Simulation summary

Sr3MgO4 (Pm-3m) was studied in rigid-ion Morse (force field) (remark: doubtful: the cell and its end members may not have kept one structure), where its mixing energy relative to SrO and MgO in the Fm-3m structure equals 214.1 meV atom⁻¹.